DFT results

When ordered Cs0.5Rb0.5IO3 [Pm, monoclinic] is calculated with r2SCAN shifted to the HSE06 gap, the static refractive index n(0) is 1.86, the high-frequency dielectric constant ε∞ is 3.46, the real part of the complex refractive index at 589 nm is 1.91, the optical anisotropy Δn in the long-wavelength limit is 0.114, the birefringence Δn at 589 nm is 0.130 and the V-number is 25.
We ran r2SCAN+rVV10 on ordered Ta5Te0.5Se1.5 [P4mm, tetragonal] and found that its density of states at the Fermi energy including spin-orbit interaction is 0.63 per eV per atom.
When intermetallic Cu3IrIn8 [Pm-3m, cubic] (P = 4.5 GPa) is calculated with HISS, the average volume per atom is 19.9 A^3/atom.
We ran r²SCAN on Mn3Ir [Pm-3n] (remark: not the ground state) and found that its average volume per atom is 15.1 A^3/atom.
When CdHgSe2 [Cm] is calculated with r²SCAN, the enthalpy of formation is -0.50 eV/atom.
We ran r2SCAN with HSE06 band edges on a silicon-on-antimony substitution (SiSb) in BaNbSbO6 [P-31c, trigonal] (remark: further charges may be stable) and found that its charge-state transition level (+/0) under the CBM is 3.15 eV, its charge-state transition level (0/-) referenced to the VBM is 1.46 eV and its charge-state transition level (0/-) under the CBM is 2.75 eV.
We ran r²SCAN on CaRh2As2 (calcium rhodium arsenide) [P4/nmm, tetragonal] and found that its Re(ε) at 633 nm is -5.7 and its ε″(633 nm) is 11.
When C8H8O5 [P-1, triclinic] is calculated with r2SCAN+rVV10, the m*_DOS (electrons) is 5.3 mₑ, the effective DOS Nc (T = 300 K) is 3e+20 per cm³, the CB1–CB2 separation is 0.20 eV, the mh* is 22 mₑ, the density-of-states mass md* for holes is 14 mₑ and the NV (300 K) is 1.3e+21 per cm³.
When silver metasilicate (Ag2SiO3) [P212121, orthorhombic] is calculated with r2SCAN+rVV10, the G-modulus is 19 GPa and the modulus of elasticity in tension is 53 GPa.
We ran r2SCAN+U+rVV10 on Ag3V4O12 (silver vanadium oxide) [P1, triclinic] (remark: the magnetic order is undecided) and found that its site magnetic moment (max.) is 0.37 Bohr magnetons, its magnetization is 0.05 T, its absolute spin polarisation at the Fermi level is 77 % and its lowest energy among non-FM spin configurations, referenced to FM is -1 meV per magnetic atom.
When NH4V(NH3)O(PO4) [P21, monoclinic] is calculated with r2SCAN+U+rVV10, the mh* along b is 13 mₑ and the hole effective mass mh* at 14° from the (100) normal is 46 mₑ.
When Hg2SeBrCl [C2/m, monoclinic] is calculated with r2SCAN+rVV10, the chlorine electric field gradient (Vzz) is 17.3 ×10²¹ V/m², the EFG asymmetry (Cl) is 0.05, the modulus of the chlorine nuclear quadrupole coupling e²Qq/h is 34.2 MHz and the highest nuclear quadrupole resonance frequency of chlorine is 17.1 MHz.
When Al substituting for Sn (site 5 of 5) in Y2Rh3Sn5 [P21] (1 in 20) is calculated with PET-OMat-S (machine-learned potential), the substitution energy E_sub is 0.00 eV.
When MgPd8Sb2 [Immm] is calculated with r²SCAN, the ωp is 4.42 eV, the root-mean-square Fermi velocity is 6.60 ×10⁵ m/s, the ρ0 × λ is 17.4 ×10⁻¹⁶ Ω m², the ωp,min is 3.92 eV, the max. plasma freq. is 5.13 eV and the ρλ product along the best axis is 13.0 ×10⁻¹⁶ Ω m².
We ran r²SCAN on Ni21InB20 [Pm-3m] (remark: without LO-TO splitting) and found that its top zone-centre optical mode is 837 cm^-1.
When ordered Ba0.5Ca0.5Si2 [Pbam, orthorhombic] is calculated with r²SCAN, the lightness (L*) is 73, the CIELAB a* (+ red, − green) is -3, the colour coordinate b* is 5 and the chroma C* is 6.
When intermetallic CaAgGa4 [Cmcm, orthorhombic] is calculated with r²SCAN, the stiffness coefficient c44 is 32.3 GPa, the stiffness coefficient c55 is 39.5 GPa and the stiffness coefficient c66 is 18.1 GPa.
When ScInO3 (scandium indium oxide) [Pnma, orthorhombic] is calculated with r²SCAN, the calculated direct band gap is 3.58 eV.
We ran HSE06 with spin–orbit coupling on holes in In2Sn2O7 [Fd-3m] and found that its Seebeck coefficient at 300 K and a carrier concentration of 1e+18 cm⁻³ is 653 uV/K, its Seebeck coefficient at 300 K and a carrier concentration of 1e+19 cm⁻³ is 455 uV/K, its Seebeck coefficient at 300 K and a carrier concentration of 1e+20 cm⁻³ is 265 uV/K and its Seebeck coefficient at 300 K and a carrier concentration of 1e+21 cm⁻³ is 101 uV/K.
When SiPt [Pm-3m, cubic] is calculated with GGA-PBEsol, the DOS within ~0.4 eV of EF is 0.367 states/eV per atom.
We ran r²SCAN on NiPdSe3 (nickel palladium selenide) [P21/m, monoclinic] and found that its DOS at the Fermi level is 0.41 per eV per atom.
When CaHf2F11 (calcium hafnium fluoride) [Ibam, orthorhombic] is calculated with r²SCAN, the density of states at the Fermi energy including spin-orbit interaction is 0.73 per eV per atom and the cohesive energy including spin-orbit coupling is 5.44 eV/atom.
We ran r2SCAN+rVV10 on MnSnS4 [P2/m] and found that its ΔE_hull is 50 meV atom⁻¹, its cohesive energy is 3.82 eV/atom, its mass density is 3.97 g/cm3 and its formation energy per atom including spin-orbit coupling is -0.608 eV/atom.
We ran HISS on a neutral titanium-on-tungsten antisite defect (TiW) (next to 2 Ti and 6 W) in intermetallic Ti3W5 [C2/m, monoclinic] (periodic cell with 24 atoms) and found that its DOS within ~0.4 eV of EF is 0.688 states/eV per atom.